Simulation summary

- LuAlO3 (R3m, No. 160), same cell size and shape as BiAlO3: r2SCAN meta-GGA average electron effective mass 0.40 m_0
- Nb5VIn2 (I4/mmm): GGA-PBEsol mean atomic volume 18 Å³ per atom
- Ti4VSi3 (I4/mcm, No. 140): r2SCAN meta-GGA imaginary dielectric function ε2 (interband only) at 0.5 eV 73, imaginary dielectric function ε2 (interband only) at 0.75 eV 53, imaginary dielectric function ε2 (interband only) at 1 eV 34, imaginary dielectric function ε2 (interband only) at 1.25 eV 27, imaginary dielectric function ε2 (interband only) at 1.5 eV 20, imaginary dielectric function ε2 (interband only) at 2 eV 17
- ZnAl2Te2Se2 (C2, No. 5): r2SCAN meta-GGA 300 K energy gap at the r²SCAN+rVV10 level 1.72 eV
- CsHF3 (P2_1/c, No. 14): r2SCAN meta-GGA 5p-projected electron count per Cs site in the occupied bands 6.0, occupied Cs 5p band center relative to the valence band maximum -4.10 eV, 1s-projected electron count per H site in the occupied bands 0.3, occupied H 1s band center relative to the valence band maximum -4.79 eV, 2p-projected electron count per F site in the occupied bands 5.5, occupied F 2p band center relative to the valence band maximum -1.60 eV
- WBr3Cl (P-1, No. 2): r²SCAN+U+rVV10 mean atoms-in-molecules (AIM) charge on W 1.88 e, mean atoms-in-molecules (AIM) charge on Br -0.45 e, mean atoms-in-molecules (AIM) charge on Cl -0.55 e
- PdAu2Zn2 (R-3m, No. 166): GGA-PBEsol mean atomic volume 15 Å³ per atom
- Ca2AuPd (Fm-3m, No. 225): HSE06 hybrid DFT frequency of the lowest Γ-point optical mode (negative values denote imaginary frequencies) 48.84 cm-1
- GdFeTeO6 (P-31c, No. 163): r²SCAN+U electron effective mass for density of states calculations 13 m_0, conduction band effective density of states Nc at 300 K 1.2e+21 per cm³, E(next same-spin CB) − E(lowest CB) 0.00 eV, hole effective mass mp* 8.9 m_0, density of states effective mass of holes 13 m_0, 300 K effective density of valence-band states NV 1.2e+21 per cm³
- W4MoS7Se3 (Cm, No. 8), ultrathin sheet, thickness of 2 layers: r²SCAN+D3(BJ) average nearest-neighbour interatomic distance 2.425 angstrom, thickness between the outermost atoms 9.831 angstrom, average layer-to-layer distance 6.368 angstrom
- C10H24N2O4 (C2/m, No. 12): r²SCAN+rVV10 mean atoms-in-molecules (AIM) charge on C 0.40 e, mean atoms-in-molecules (AIM) charge on H 0.15 e, mean atoms-in-molecules (AIM) charge on O -1.28 e, mean atoms-in-molecules (AIM) charge on N -1.17 e
- RbNaLiBi (R3m, No. 160): r²SCAN+rVV10 EFG Vzz (Rb) -4.06 ×10²¹ V/m², (Vxx − Vyy)/Vzz at the Rb site 0.00, abs(CQ) for Rb 13.1 MHz, frequency of the uppermost Rb NQR line 6.55 MHz, EFG Vzz (Na) 1.90 ×10²¹ V/m², (Vxx − Vyy)/Vzz at the Na site 0.00
- Mg8Cu2Ag (C2/m, No. 12): r2SCAN meta-GGA Bader volume averaged over Mg sites 10.6 Å³, Bader volume averaged over Cu sites 36.0 Å³, Bader volume averaged over Ag sites 49.6 Å³
- film of R-3m Bi2GeTe4(0001) on R3c BaB2O4(11-20): r²SCAN+rVV10 work of separation W_sep 0.339 J/m^2, shortest distance across the interface 2.62 angstrom, interface dipole potential step ΔV 0.654 eV
- Sc2TiSi (I-4, No. 82): r2SCAN meta-GGA (remark: the magnetic order is undecided) total magnetic moment per atom 0.0 Bohr magnetons per atom
- Th2NAsO (P3m1, No. 156): r2SCAN meta-GGA frequency of the lowest Γ-point optical mode (negative values denote imaginary frequencies) 91.01 cm-1, ⟨ε∞⟩ 8.640, orientationally averaged refractive index in the long-wavelength limit 2.939
- Ga3AlP4 (P-43m, No. 215), Mg_Al center: r²SCAN with HSE06 band edges (-1/0) charge transition level above the VBM 0.08 eV, (-1/0) charge transition level below the CBM 2.22 eV
- Ba2NpMoO6 (I4/m): r²SCAN+U EFG Vzz (Ba) -3.38 ×10²¹ V/m², (Vxx − Vyy)/Vzz at the Ba site 0.21, abs(CQ) for Ba 19.3 MHz, frequency of the uppermost Ba NQR line 9.72 MHz, EFG Vzz (Mo) -1.54 ×10²¹ V/m², (Vxx − Vyy)/Vzz at the Mo site 0.57
- Ca2Cu7Ga3 (P2/m): r2SCAN meta-GGA Bader volume averaged over Ca sites 13.3 Å³, Bader volume averaged over Cu sites 15.3 Å³, Bader volume averaged over Ga sites 17.6 Å³
- RuGa3 (P4_2/mnm, No. 136), n-type carriers: HSE06+SOC Seebeck coefficient α for a doping density of 1e+18/cm³ at 600 K -614 μV/K, Seebeck coefficient α for a doping density of 1e+19/cm³ at 600 K -424 μV/K, Seebeck coefficient α for a doping density of 1e+20/cm³ at 600 K -239 μV/K, Seebeck coefficient α for a doping density of 1e+21/cm³ at 600 K -117 μV/K
- LaPdPtGa2 (P4/nmm): r2SCAN meta-GGA optical reflectivity R at 450 nm 45 %, optical reflectivity R at 550 nm 53 %, optical reflectivity R at 633 nm 62 %, optical reflectivity R at 650 nm 63 %
- Na2AgCuSe2 (P-6m2, No. 187): r2SCAN meta-GGA ρ 4.868 g cm⁻³, average nearest-neighbour interatomic distance 2.721 angstrom, unit-cell parameter a 4.321 angstrom, lattice parameter c 7.919 angstrom, mean Cu-site bond distance (CN = 3) 2.495 angstrom
- RbKAuAs (Ama2, No. 40): HSE06 hybrid DFT calculated Eg 1.6 eV
- MgHg2(101) surface (I4/mmm, No. 139), terminated by Hg over Mg: r2SCAN meta-GGA perpendicular relaxation of the outermost mercury atoms away from the slab's central plane 0.06 angstrom